Computed values

Compound	Symmetry	Functional	Result
CaNiRh2C	P4/mmm	r2SCAN meta-GGA	Ca 3d partial density of states at the Fermi level per eV per Ca atom 0.035; Ni 3d partial density of states at the Fermi level per eV per Ni atom 0.19; Rh 4d partial density of states at the Fermi level per eV per Rh atom 0.11; C 2p partial density of states at the Fermi level per eV per C atom 0.093
Ca3Pt2In2	Pbcm	r2SCAN meta-GGA	Ca 3d partial density of states at the Fermi level per eV per Ca atom 0.20; Pt 5d partial density of states at the Fermi level per eV per Pt atom 0.12; In 5s partial density of states at the Fermi level per eV per In atom 0.022; In 5p partial density of states at the Fermi level per eV per In atom 0.59
MoRh	P4/mmm	r2SCAN meta-GGA	Mo 4d partial density of states at the Fermi level per eV per Mo atom 0.55; Rh 4d partial density of states at the Fermi level per eV per Rh atom 0.33
ZrNi6Sn	P4/mmm	r2SCAN meta-GGA	Zr 4d partial density of states at the Fermi level per eV per Zr atom 0.13; Ni 3d partial density of states at the Fermi level per eV per Ni atom 0.21; Sn 5s partial density of states at the Fermi level per eV per Sn atom 0.019; Sn 5p partial density of states at the Fermi level per eV per Sn atom 0.24
Sc6In3Ga	P21/m	r2SCAN meta-GGA	Sc 3d partial density of states at the Fermi level per eV per Sc atom 0.92; In 5s partial density of states at the Fermi level per eV per In atom 0.013; In 5p partial density of states at the Fermi level per eV per In atom 0.24; Ga 4s partial density of states at the Fermi level per eV per Ga atom 0.009; Ga 4p partial density of states at the Fermi level per eV per Ga atom 0.18
La2Pt4In3Ge	P-4m2	r2SCAN meta-GGA	La 5d partial density of states at the Fermi level per eV per La atom 0.82; La 4f partial density of states at the Fermi level per eV per La atom 0.10; Pt 5d partial density of states at the Fermi level per eV per Pt atom 0.26; In 5s partial density of states at the Fermi level per eV per In atom 0.073; In 5p partial density of states at the Fermi level per eV per In atom 0.55; Ge 4s partial density of states at the Fermi level per eV per Ge atom 0.028
HfNb2Sn	P4/mmm	r2SCAN meta-GGA	Hf 5d partial density of states at the Fermi level per eV per Hf atom 0.69; Nb 4d partial density of states at the Fermi level per eV per Nb atom 0.79; Sn 5s partial density of states at the Fermi level per eV per Sn atom 0.004; Sn 5p partial density of states at the Fermi level per eV per Sn atom 0.14
Pd6Cu2Si	P4_2/mnm	r2SCAN meta-GGA	Pd 4d partial density of states at the Fermi level per eV per Pd atom 0.24; Cu 3d partial density of states at the Fermi level per eV per Cu atom 0.13; Si 3p partial density of states at the Fermi level per eV per Si atom 0.18
Sr2Ni3PdSn4	P-4m2	r2SCAN meta-GGA	Sr 4d partial density of states at the Fermi level per eV per Sr atom 0.46; Ni 3d partial density of states at the Fermi level per eV per Ni atom 0.59; Pd 4d partial density of states at the Fermi level per eV per Pd atom 0.27; Sn 5s partial density of states at the Fermi level per eV per Sn atom 0.040; Sn 5p partial density of states at the Fermi level per eV per Sn atom 0.49
PrCo4B	P6/mmm	r2SCAN meta-GGA	Pr 5d partial density of states at the Fermi level per eV per Pr atom 0.33; Co 3d partial density of states at the Fermi level per eV per Co atom 0.56; B 2p partial density of states at the Fermi level per eV per B atom 0.20
ZrAu6Zn5	Cmmm	r2SCAN meta-GGA	Zr 4d partial density of states at the Fermi level per eV per Zr atom 1.03; Au 5d partial density of states at the Fermi level per eV per Au atom 0.067; Zn 3d partial density of states at the Fermi level per eV per Zn atom 0.005
Ti11Ni4Zn9	Cmmm	r2SCAN meta-GGA	Ti 3d partial density of states at the Fermi level per eV per Ti atom 0.91; Ni 3d partial density of states at the Fermi level per eV per Ni atom 0.35; Zn 3d partial density of states at the Fermi level per eV per Zn atom 0.016